DFT results

According to r2SCAN with HSE06 band edges, a gallium antisite on the nitrogen site (GaN) in BGa7N8 (space group Cm, monoclinic) (site 4b at 0.08 0.28 0.53) (remark: further charges may be stable) has a ZPL energy for hole capture by the +1 charge state of 1.74 eV, a relaxation energy for hole capture in charge state +1 of 0.78 eV, an average phonon energy ⟨ħω⟩ for hole trapping at a defect of charge +1 of 51 meV, a Huang–Rhys factor (lower bound) for hole capture in the +1 charge state of 15.2, a classical energy barrier for hole capture by multiphonon emission at charge +1 of 0.30 eV and a PL peak position for radiative hole capture by the +1 charge state of 0.96 eV.

At the r2SCAN+rVV10 with HSE06 band edges level, a chlorine substitutional on selenium (ClSe) in AgRbSe4 (space group P2_12_12_1, orthorhombic) (site 4a at 0.19 0.86 0.1) shows an E_ZPL (electron capture, initial charge 0) of 1.01 eV, a structural relaxation energy after a defect of charge 0 captures an electron of 0.57 eV, a mean phonon energy of the q → q − 1 electron-capture transition with q = 0 of 8 meV, a lower limit of the Huang-Rhys parameter for electron capture at q = 0 of 68.8, a classical barrier for nonradiative electron capture in the 0 charge state of 0.08 eV and a luminescence band maximum for radiative capture of an electron by the defect with charge 0 of 0.44 eV.

At the r2SCAN with HSE06 band edges level, a hydrogen vacancy (VH) in BrHK2O (space group P2_1/m, monoclinic) (remark: further charges may be stable) shows a ZPL energy for hole capture by the -1 charge state of 3.45 eV, a relaxation energy for hole capture in charge state -1 of 1.04 eV, an average phonon energy ⟨ħω⟩ for hole trapping at a defect of charge -1 of 25 meV, a Huang–Rhys factor (lower bound) for hole capture in the -1 charge state of 41.8, a classical energy barrier for hole capture by multiphonon emission at charge -1 of 1.39 eV and a PL peak position for radiative hole capture by the -1 charge state of 2.40 eV.

According to r2SCAN+rVV10 with HSE06 band edges, a nitrogen substitutional on oxygen (NO) in BaBi2O4 (space group C2/m, monoclinic) (site 4i at 0.08 0 0.17) has an E_ZPL (electron capture, initial charge 0) of 2.37 eV, a structural relaxation energy after a defect of charge 0 captures an electron of 0.70 eV, a mean phonon energy of the q → q − 1 electron-capture transition with q = 0 of 40 meV, a lower limit of the Huang-Rhys parameter for electron capture at q = 0 of 17.6, a classical barrier for nonradiative electron capture in the 0 charge state of 1.00 eV and a luminescence band maximum for radiative capture of an electron by the defect with charge 0 of 1.67 eV.

At the r2SCAN+rVV10 with HSE06 band edges level, a sulfur vacancy (VS) in GeS7Sb4 (space group P2_1/m, monoclinic) (site 2e at 0.54 0.25 0.32) (remark: further charges may be stable) shows a ZPL energy for hole capture by the -2 charge state of 0.85 eV, a relaxation energy for hole capture in charge state -2 of 0.29 eV, an average phonon energy ⟨ħω⟩ for hole trapping at a defect of charge -2 of 23 meV, a Huang–Rhys factor (lower bound) for hole capture in the -2 charge state of 12.5, a classical energy barrier for hole capture by multiphonon emission at charge -2 of 0.27 eV and a PL peak position for radiative hole capture by the -2 charge state of 0.56 eV.

At the r2SCAN with HSE06 band edges level, interstitial oxygen (O_i) in cadmium oxyorthosilicate (Cd3SiO5) (space group P4/nmm, tetragonal) shows an E_ZPL (electron capture, initial charge +1) of 1.32 eV, a structural relaxation energy after a defect of charge +1 captures an electron of 1.25 eV, a mean phonon energy of the q → q − 1 electron-capture transition with q = +1 of 94 meV, a lower limit of the Huang-Rhys parameter for electron capture at q = +1 of 13.3 and a classical barrier for nonradiative electron capture in the +1 charge state of 0.00 eV.

According to r2SCAN with HSE06 band edges, Nb vacancy in Nb2Pd3Se8 (space group Pbam) has a ZPL energy for hole capture by the 0 charge state of 0.52 eV, a relaxation energy for hole capture in charge state 0 of 0.13 eV, an average phonon energy ⟨ħω⟩ for hole trapping at a defect of charge 0 of 16 meV, a Huang–Rhys factor (lower bound) for hole capture in the 0 charge state of 7.8, a classical energy barrier for hole capture by multiphonon emission at charge 0 of 0.30 eV and a PL peak position for radiative hole capture by the 0 charge state of 0.39 eV.

At the HSE06 level, a gold substitutional on zirconium (AuZr) in monoclinic zirconium(IV) oxide shows a ZPL energy for hole capture by the -2 charge state of 3.25 eV, a relaxation energy for hole capture in charge state -2 of 1.26 eV, an average phonon energy ⟨ħω⟩ for hole trapping at a defect of charge -2 of 65 meV, a Huang–Rhys factor (lower bound) for hole capture in the -2 charge state of 19.2, a classical energy barrier for hole capture by multiphonon emission at charge -2 of 0.79 eV and a PL peak position for radiative hole capture by the -2 charge state of 1.99 eV.

According to HSE06, an oxygen vacancy (VO) in cation-ordered rock salt trilithium niobate (site 24g at 0.12 0.12 0.64) (remark: further charges may be stable) has a ZPL energy for hole capture by the +1 charge state of 3.54 eV, a relaxation energy for hole capture in charge state +1 of 1.25 eV, an average phonon energy ⟨ħω⟩ for hole trapping at a defect of charge +1 of 68 meV, a Huang–Rhys factor (lower bound) for hole capture in the +1 charge state of 18.4, a classical energy barrier for hole capture by multiphonon emission at charge +1 of 1.05 eV and a PL peak position for radiative hole capture by the +1 charge state of 2.30 eV.

According to r2SCAN with HSE06 band edges, a silicon substitutional on vanadium (Si_V) in calcium metavanadate (CaV2O6) (space group C2/m, monoclinic) (remark: further charges may be stable) has an E_ZPL (electron capture, initial charge 0) of 2.32 eV, a structural relaxation energy after a defect of charge 0 captures an electron of 1.12 eV, a mean phonon energy of the q → q − 1 electron-capture transition with q = 0 of 65 meV, a lower limit of the Huang-Rhys parameter for electron capture at q = 0 of 17.1, a classical barrier for nonradiative electron capture in the 0 charge state of 0.32 eV and a luminescence band maximum for radiative capture of an electron by the defect with charge 0 of 1.20 eV.

According to r2SCAN with HSE06 band edges, a sulfur antisite on the cadmium site (SCd) in CdMg2S3 (space group Fdd2, orthorhombic) has a ZPL energy for hole capture by the -1 charge state of 2.31 eV, a relaxation energy for hole capture in charge state -1 of 1.05 eV, an average phonon energy ⟨ħω⟩ for hole trapping at a defect of charge -1 of 20 meV, a Huang–Rhys factor (lower bound) for hole capture in the -1 charge state of 52.7, a classical energy barrier for hole capture by multiphonon emission at charge -1 of 0.38 eV and a PL peak position for radiative hole capture by the -1 charge state of 1.26 eV.

At the r2SCAN with HSE06 band edges level, a lanthanum substitutional on strontium (LaSr) in scheelite-type strontium molybdate(VI) (space group I4_1/a, tetragonal) (remark: further charges may be stable) shows a ZPL energy for hole capture by the 0 charge state of 4.01 eV, a relaxation energy for hole capture in charge state 0 of 0.96 eV, an average phonon energy ⟨ħω⟩ for hole trapping at a defect of charge 0 of 82 meV, a Huang–Rhys factor (lower bound) for hole capture in the 0 charge state of 11.6, a classical energy barrier for hole capture by multiphonon emission at charge 0 of 2.44 eV and a PL peak position for radiative hole capture by the 0 charge state of 3.05 eV.

At the HSE06 level, interstitial H in ZrMo2O8 (space group C2/m) (remark: further charges may be stable) shows a ZPL energy for hole capture by the 0 charge state of 3.60 eV, a relaxation energy for hole capture in charge state 0 of 1.26 eV, an average phonon energy ⟨ħω⟩ for hole trapping at a defect of charge 0 of 90 meV, a Huang–Rhys factor (lower bound) for hole capture in the 0 charge state of 14.0, a classical energy barrier for hole capture by multiphonon emission at charge 0 of 1.09 eV and a PL peak position for radiative hole capture by the 0 charge state of 2.34 eV.

According to r2SCAN with HSE06 band edges, Ba vacancy in BaDy2PdO5 (space group P4/mbm) (remark: further charges may be stable) has an E_ZPL (electron capture, initial charge -1) of 3.04 eV, a structural relaxation energy after a defect of charge -1 captures an electron of 0.68 eV, a mean phonon energy of the q → q − 1 electron-capture transition with q = -1 of 65 meV, a lower limit of the Huang-Rhys parameter for electron capture at q = -1 of 10.4, a classical barrier for nonradiative electron capture in the -1 charge state of 2.06 eV and a luminescence band maximum for radiative capture of an electron by the defect with charge -1 of 2.36 eV.

According to r2SCAN with HSE06 band edges, a fluorine substitutional on tellurium (FTe) in marcasite-type ruthenium ditelluride (space group Pnnm, orthorhombic) has an E_ZPL (electron capture, initial charge 0) of 0.69 eV, a structural relaxation energy after a defect of charge 0 captures an electron of 0.23 eV, a mean phonon energy of the q → q − 1 electron-capture transition with q = 0 of 18 meV, a lower limit of the Huang-Rhys parameter for electron capture at q = 0 of 13.0, a classical barrier for nonradiative electron capture in the 0 charge state of 0.22 eV and a luminescence band maximum for radiative capture of an electron by the defect with charge 0 of 0.46 eV.

According to r2SCAN with HSE06 band edges, interstitial Be in Be2TeSe (space group I-42d) has a ZPL energy for hole capture by the +1 charge state of 1.61 eV, a relaxation energy for hole capture in charge state +1 of 0.74 eV, a PL peak position for radiative hole capture by the +1 charge state of 0.87 eV and an emission bandwidth at 300 K for hole capture by a center of charge +1 of 0.49 eV.

According to r2SCAN with HSE06 band edges, a lanthanum antisite on the tantalum site (LaTa) in Ba2LaO6Ta (space group C2/m, monoclinic) (remark: further charges may be stable) has an E_ZPL (electron capture, initial charge -1) of 3.75 eV, a structural relaxation energy after a defect of charge -1 captures an electron of 0.45 eV, a mean phonon energy of the q → q − 1 electron-capture transition with q = -1 of 63 meV, a lower limit of the Huang-Rhys parameter for electron capture at q = -1 of 7.2, a classical barrier for nonradiative electron capture in the -1 charge state of 6.00 eV and a luminescence band maximum for radiative capture of an electron by the defect with charge -1 of 3.30 eV.

At the DD-RSH-CAM level, a fluorine substitutional on selenium (FSe) in 2H-tungsten(IV) selenide shows an E_ZPL (electron capture, initial charge +1) of 0.81 eV, a structural relaxation energy after a defect of charge +1 captures an electron of 0.52 eV, a mean phonon energy of the q → q − 1 electron-capture transition with q = +1 of 19 meV, a lower limit of the Huang-Rhys parameter for electron capture at q = +1 of 27.0 and a classical barrier for nonradiative electron capture in the +1 charge state of 0.04 eV.

At the r2SCAN with HSE06 band edges level, K on Ba's site in Ba2InTaO6 (space group Fm-3m) shows an E_ZPL (electron capture, initial charge 0) of 5.25 eV, a structural relaxation energy after a defect of charge 0 captures an electron of 1.03 eV, a mean phonon energy of the q → q − 1 electron-capture transition with q = 0 of 48 meV, a lower limit of the Huang-Rhys parameter for electron capture at q = 0 of 21.6, a classical barrier for nonradiative electron capture in the 0 charge state of 4.33 eV and a luminescence band maximum for radiative capture of an electron by the defect with charge 0 of 4.22 eV.

According to r2SCAN with HSE06 band edges, a cobalt substitutional on magnesium (CoMg) in antifluorite dimagnesium germanide (space group Fm-3m, cubic) has an E_ZPL (electron capture, initial charge 0) of 0.29 eV, a structural relaxation energy after a defect of charge 0 captures an electron of 0.14 eV, a mean phonon energy of the q → q − 1 electron-capture transition with q = 0 of 24 meV, a lower limit of the Huang-Rhys parameter for electron capture at q = 0 of 5.8 and a classical barrier for nonradiative electron capture in the 0 charge state of 0.04 eV.

According to r2SCAN with HSE06 band edges, a zirconium substitutional on yttrium (ZrY) in yttrium oxytelluride (Y2O2Te) (space group I4/mmm, tetragonal) (remark: further charges may be stable) has a ZPL energy for hole capture by the 0 charge state of 1.37 eV.

At the r2SCAN with HSE06 band edges level, an arsenic vacancy (VAs) in As3Be2PSi2 (space group C2, monoclinic) (site 4c at 0.25 0.26 0.77) shows an E_ZPL (electron capture, initial charge +1) of 0.83 eV, a structural relaxation energy after a defect of charge +1 captures an electron of 0.22 eV, a mean phonon energy of the q → q − 1 electron-capture transition with q = +1 of 36 meV, a lower limit of the Huang-Rhys parameter for electron capture at q = +1 of 6.2, a classical barrier for nonradiative electron capture in the +1 charge state of 0.41 eV and a luminescence band maximum for radiative capture of an electron by the defect with charge +1 of 0.61 eV.

At the r2SCAN with HSE06 band edges level, interstitial scandium (Sc_i) in Nb3O24Sc11 (space group P1, triclinic) shows a ZPL energy for hole capture by the +2 charge state of 3.38 eV, a relaxation energy for hole capture in charge state +2 of 0.98 eV, an average phonon energy ⟨ħω⟩ for hole trapping at a defect of charge +2 of 74 meV, a Huang–Rhys factor (lower bound) for hole capture in the +2 charge state of 13.3 and a PL peak position for radiative hole capture by the +2 charge state of 2.40 eV.

According to r2SCAN with HSE06 band edges, interstitial hydrogen (H_i) in orthorhombic cadmium diphosphide has an E_ZPL (electron capture, initial charge 0) of 1.16 eV, a structural relaxation energy after a defect of charge 0 captures an electron of 0.28 eV, a mean phonon energy of the q → q − 1 electron-capture transition with q = 0 of 73 meV, a classical barrier for nonradiative electron capture in the 0 charge state of 0.70 eV, a luminescence band maximum for radiative capture of an electron by the defect with charge 0 of 0.89 eV and a FWHM at 300 K of the luminescence from electron capture by a centre of charge 0 of 0.36 eV.

At the r2SCAN with HSE06 band edges level, a nitrogen substitutional on selenium (NSe) in CdCu2S3SeSi (space group Cm, monoclinic) (remark: further charges may be stable) shows an E_ZPL (electron capture, initial charge 0) of 1.53 eV, a structural relaxation energy after a defect of charge 0 captures an electron of 0.17 eV, a mean phonon energy of the q → q − 1 electron-capture transition with q = 0 of 46 meV, a classical barrier for nonradiative electron capture in the 0 charge state of 2.70 eV, a luminescence band maximum for radiative capture of an electron by the defect with charge 0 of 1.36 eV and a FWHM at 300 K of the luminescence from electron capture by a centre of charge 0 of 0.25 eV.

At the r2SCAN+rVV10 with HSE06 band edges level, a vanadium substitutional on silver in AgCl2Cs (space group Cmcm, orthorhombic) (remark: further charges may be stable) shows an E_ZPL (electron capture, initial charge +2) of 2.87 eV, a structural relaxation energy after a defect of charge +2 captures an electron of 0.82 eV, a mean phonon energy of the q → q − 1 electron-capture transition with q = +2 of 32 meV, a lower limit of the Huang-Rhys parameter for electron capture at q = +2 of 25.9, a classical barrier for nonradiative electron capture in the +2 charge state of 1.28 eV and a luminescence band maximum for radiative capture of an electron by the defect with charge +2 of 2.05 eV.

According to r2SCAN with HSE06 band edges, interstitial copper (Cu_i) in zinc oxysulphate (Zn3O(SO4)2) (space group P2_1/m, monoclinic) (remark: further charges may be stable) has an E_ZPL (electron capture, initial charge +2) of 3.61 eV, a structural relaxation energy after a defect of charge +2 captures an electron of 1.31 eV, a mean phonon energy of the q → q − 1 electron-capture transition with q = +2 of 73 meV, a classical barrier for nonradiative electron capture in the +2 charge state of 1.00 eV, a luminescence band maximum for radiative capture of an electron by the defect with charge +2 of 2.30 eV and a FWHM at 300 K of the luminescence from electron capture by a centre of charge +2 of 0.77 eV.

At the r2SCAN with HSE06 band edges level, a bismuth vacancy (VBi) in B4BaBi2O10 (space group P2_1/c, monoclinic) (site 4e at 0.27 0.65 0.63) shows an E_ZPL (electron capture, initial charge -2) of 2.32 eV, a structural relaxation energy after a defect of charge -2 captures an electron of 1.17 eV, a mean phonon energy of the q → q − 1 electron-capture transition with q = -2 of 105 meV, a classical barrier for nonradiative electron capture in the -2 charge state of 0.28 eV, a luminescence band maximum for radiative capture of an electron by the defect with charge -2 of 1.15 eV and a FWHM at 300 K of the luminescence from electron capture by a centre of charge -2 of 0.84 eV.

At the r2SCAN with HSE06 band edges level, an oxygen vacancy (VO) in delafossite CuO2Rh (space group R-3m, rhombohedral) (remark: further charges may be stable) shows a ZPL energy for hole capture by the -1 charge state of 1.89 eV, a relaxation energy for hole capture in charge state -1 of 0.14 eV, an average phonon energy ⟨ħω⟩ for hole trapping at a defect of charge -1 of 45 meV, a Huang–Rhys factor (lower bound) for hole capture in the -1 charge state of 3.2, a classical energy barrier for hole capture by multiphonon emission at charge -1 of 5.45 eV and a PL peak position for radiative hole capture by the -1 charge state of 1.75 eV.

According to r2SCAN with HSE06 band edges, interstitial oxygen (O_i) in Mo2O9Zn3 (space group P2_1/m, monoclinic) has a ZPL energy for hole capture by the -2 charge state of 2.25 eV, a classical energy barrier for hole capture by multiphonon emission at charge -2 of 0.28 eV and a PL peak position for radiative hole capture by the -2 charge state of 1.13 eV.

According to DD-RSH-CAM, S on W's site in 2H-WS2 (space group P63/mmc) has a ZPL energy for hole capture by the -1 charge state of 0.95 eV, a relaxation energy for hole capture in charge state -1 of 0.04 eV, a PL peak position for radiative hole capture by the -1 charge state of 0.91 eV and an emission bandwidth at 300 K for hole capture by a center of charge -1 of 0.10 eV.

At the r2SCAN with HSE06 band edges level, an iron substitutional on tin (FeSn) in In2O5Sn (space group Cmcm, orthorhombic) (remark: further charges may be stable) shows an E_ZPL (electron capture, initial charge +1) of 1.76 eV, a structural relaxation energy after a defect of charge +1 captures an electron of 0.97 eV, a mean phonon energy of the q → q − 1 electron-capture transition with q = +1 of 63 meV, a lower limit of the Huang-Rhys parameter for electron capture at q = +1 of 15.3 and a luminescence band maximum for radiative capture of an electron by the defect with charge +1 of 0.79 eV.